Within r²SCAN+rVV10 shifted to the HSE06 gap, Na3AmBr6 (R3) is found to have a RI at 589 nm (polarization ⊥ c) of 1.76 and an index of refraction for c-polarized light (589 nm) of 1.77.
Within r²SCAN shifted to the HSE06 gap, NaCoHfS3 (#11) is found to have a nb(589 nm) of 2.20, a n at 589 nm along the indicatrix axis 25° from the crystallographic c axis of 2.47 and a principal refractive index at 589 nm (43° from a) of 2.81.
Within r²SCAN+rVV10 shifted to the HSE06 gap, BaAuScTe3 (#11) is found to have a principal refractive index at 589 nm (35° from a) of 3.60, a nb(589 nm) of 3.72 and a n at 589 nm along the indicatrix axis 51° from the crystallographic c axis of 4.24.
RaLa2CoS5 (#140) was studied in r²SCAN shifted to the HSE06 gap, where its RI at 589 nm (polarization ⊥ c) equals 2.59 and its index of refraction for c-polarized light (589 nm) equals 2.67.
Within r²SCAN+rVV10 shifted to the HSE06 gap, Tl2CuI2F2 (#2) is found to have a n (λ = 589 nm, E at 42° to b) of 2.33, a principal refractive index at 589 nm (50° from a) of 2.55 and a n at 589 nm along the indicatrix axis 38° from the crystallographic c axis of 3.77.
W2MoTe4Se2 (#156) was studied in r²SCAN shifted to the HSE06 gap+SOC, where its RI at 589 nm (polarization ⊥ c) equals 4.57 and its index of refraction for c-polarized light (589 nm) equals 3.59.
Within r²SCAN+rVV10 shifted to the HSE06 gap, K2Se5 (P212121) is found to have a refractive index along the a axis at 589 nm of 3.11, a nb(589 nm) of 3.33 and an index of refraction for c-polarized light (589 nm) of 3.25.
Within r²SCAN+rVV10 shifted to the HSE06 gap, CsCu2SbCl6 (#148) is found to have a RI at 589 nm (polarization ⊥ c) of 2.02 and an index of refraction for c-polarized light (589 nm) of 1.85.
Within r²SCAN shifted to the HSE06 gap, La3AcZr4O14 (R-3m) is found to have a RI at 589 nm (polarization ⊥ c) of 2.07 and an index of refraction for c-polarized light (589 nm) of 2.06.
Na4TlCl5 (#71) was studied in r²SCAN+rVV10 shifted to the HSE06 gap, where its refractive index along the a axis at 589 nm equals 1.76, its nb(589 nm) equals 1.82 and its index of refraction for c-polarized light (589 nm) equals 1.77.
Within r²SCAN shifted to the HSE06 gap, CdZn2F6 (#12) is found to have a principal refractive index at 589 nm (18° from a) of 1.50, a n at 589 nm along the indicatrix axis 47° from the crystallographic c axis of 1.50 and a nb(589 nm) of 1.51.
C16H9MnO6 (#2) was studied in r²SCAN+rVV10 shifted to the HSE06 gap, where its n at 589 nm along the indicatrix axis 32° from the crystallographic c axis equals 1.78, its principal refractive index at 589 nm (16° from a) equals 1.91 and its n (λ = 589 nm, E at 52° to b) equals 2.00.
K3Yb(BO3)2 (Pnnm) was studied in r²SCAN shifted to the HSE06 gap, where its refractive index along the a axis at 589 nm equals 1.56, its nb(589 nm) equals 1.60 and its index of refraction for c-polarized light (589 nm) equals 1.60.
PbZr(PO4)2 (#12) was studied in r²SCAN shifted to the HSE06 gap+SOC, where its nb(589 nm) equals 1.79, its principal refractive index at 589 nm (20° from a) equals 1.84 and its n at 589 nm along the indicatrix axis 22° from the crystallographic c axis equals 1.87.
BaSnO3 (P21/c) was studied in r²SCAN shifted to the HSE06 gap, where its n at 589 nm along the indicatrix axis 21° from the crystallographic c axis equals 1.97, its nb(589 nm) equals 2.00 and its principal refractive index at 589 nm (14° from a) equals 2.01. Measurements on BaSnO3 (Pm-3m) find a refractive index of 2.35 (single crystal, at 355 nm, melt-grown, ellipsometry).
Within r²SCAN+rVV10 shifted to the HSE06 gap, C9H15N5O3 (P-1) is found to have a principal refractive index at 589 nm (31° from a) of 1.53, a n (λ = 589 nm, E at 22° to b) of 1.80 and a n at 589 nm along the indicatrix axis 43° from the crystallographic c axis of 2.09.
Within r²SCAN shifted to the HSE06 gap, BaB5O7F3 (#36) is found to have a refractive index along the a axis at 589 nm of 1.55, a nb(589 nm) of 1.49 and an index of refraction for c-polarized light (589 nm) of 1.54.
KCaSiO3(OH) (P21) was studied in r²SCAN shifted to the HSE06 gap, where its principal refractive index at 589 nm (21° from a) equals 1.62, its nb(589 nm) equals 1.63 and its n at 589 nm along the indicatrix axis 50° from the crystallographic c axis equals 1.64.
Ag2Co3(P2O7)2 (#2) was studied in r²SCAN+U shifted to the HSE06 gap, where its n at 589 nm along the indicatrix axis 24° from the crystallographic c axis equals 1.78, its n (λ = 589 nm, E at 17° to b) equals 1.79 and its principal refractive index at 589 nm (28° from a) equals 1.81.
NaYSiO4 (Pnma) was studied in r²SCAN shifted to the HSE06 gap, where its refractive index along the a axis at 589 nm equals 1.70, its nb(589 nm) equals 1.68 and its index of refraction for c-polarized light (589 nm) equals 1.67. In the lab, NaYSiO4 (hexagonal) shows a refractive index of 1.832 (at 589 nm, in the basal plane) and a refractive index of 1.804 (at 589 nm, along c).
Within r²SCAN+rVV10 shifted to the HSE06 gap, BaLaAgS3 (#12) is found to have a n(589 nm) for E ⊥ bc of 2.55, an index of refraction for c-polarized light (589 nm) of 2.60 and a nb(589 nm) of 2.64.
Within r²SCAN shifted to the HSE06 gap, Tl2Ni3Se4 (#69) is found to have a refractive index along the a axis at 589 nm of 4.21, a nb(589 nm) of 4.53 and an index of refraction for c-polarized light (589 nm) of 4.16.
Hf2ON2 (#1) was studied in r²SCAN shifted to the HSE06 gap, where its n at 589 nm along the indicatrix axis 4° from the crystallographic c axis equals 2.56, its n(589 nm) for E ⊥ bc equals 2.57 and its n (λ = 589 nm, E at 16° to b) equals 2.58.
Within r²SCAN shifted to the HSE06 gap, NaPr2(SO4)2F3 (C2/c) is found to have a principal refractive index at 589 nm (31° from a) of 1.66, a nb(589 nm) of 1.66 and a n at 589 nm along the indicatrix axis 57° from the crystallographic c axis of 1.68.
C12H16MoO7P (#2) was studied in r²SCAN+rVV10 shifted to the HSE06 gap, where its n at 589 nm along the indicatrix axis 28° from the crystallographic c axis equals 1.86, its principal refractive index at 589 nm (34° from a) equals 1.95 and its n (λ = 589 nm, E at 31° to b) equals 2.01.
NaAc(SO4)2 (#2) was studied in r²SCAN shifted to the HSE06 gap, where its n at 589 nm along the indicatrix axis 26° from the crystallographic c axis equals 1.65, its n (λ = 589 nm, E at 35° to b) equals 1.66 and its principal refractive index at 589 nm (10° from a) equals 1.68.
Li2HfCl6 (P-31c) was studied in r²SCAN+rVV10 shifted to the HSE06 gap, where its RI at 589 nm (polarization ⊥ c) equals 1.86 and its index of refraction for c-polarized light (589 nm) equals 1.83.
Within r²SCAN shifted to the HSE06 gap, low-temperature monoclinic BaBiO3 (#14) is found to have a principal refractive index at 589 nm (9° from a) of 1.83, a nb(589 nm) of 2.00 and a RI at 589 nm (close to the ab-plane normal) of 1.90.
doubly ordered perovskite NaYNiWO6 was studied in r²SCAN+U shifted to the HSE06 gap, where its RI at 589 nm (close to the ab-plane normal) equals 2.13, its principal refractive index at 589 nm (6° from a) equals 2.17 and its nb(589 nm) equals 2.20.
BaCmCl5 (#15) was studied in r²SCAN+rVV10 shifted to the HSE06 gap, where its n at 589 nm along the indicatrix axis 42° from the crystallographic c axis equals 1.86, its principal refractive index at 589 nm (45° from a) equals 1.89 and its nb(589 nm) equals 1.90.
Tb2O3 (C2/m) was studied in r²SCAN shifted to the HSE06 gap, where its principal refractive index at 589 nm (12° from a) equals 1.97, its n at 589 nm along the indicatrix axis 22° from the crystallographic c axis equals 2.01 and its nb(589 nm) equals 2.02. When Tb2O3 (Ia-3) is measured, the refractive index is 1.964 (at 589 nm, only one index listed).
Ba2As3 (#14) was studied in r²SCAN+rVV10 shifted to the HSE06 gap, where its n at 589 nm along the indicatrix axis 32° from the crystallographic c axis equals 3.58, its principal refractive index at 589 nm (33° from a) equals 3.64 and its nb(589 nm) equals 4.06.